Calculated properties

AgAu3SnSb [Pmm2] by TPSS (remark: doubtful: it includes the strain energy of another functional's geometry) → mixing energy relative to Ag$_{4}$SnSb and Au$_{4}$SnSb in the P4mm structure -36.24 meV/atom